YMnNi2Ge2 [P-3m1]
functional: r2SCAN
E(lowest collinear) − E(spin spiral): 0.0 meV per magnetic atom
twist rate of the spin spiral: 0 ° per nm
canting angle from collinear alignment of the spin spiral's closest spins that rotate relative to each other: 0.00 degrees

langasite-type Pb3Mn3(TeO6)(PO4)2
functional: r2SCAN
E(lowest collinear) − E(spin spiral): 0.3 meV per magnetic atom

Li12MnO7 [C2]
functional: r²SCAN+U
E(lowest collinear) − E(spin spiral): 0.0 meV per magnetic atom
canting angle from collinear alignment of the spin spiral's closest spins that rotate relative to each other: 0.00 degrees
twist rate of the spin spiral: 0 ° per nm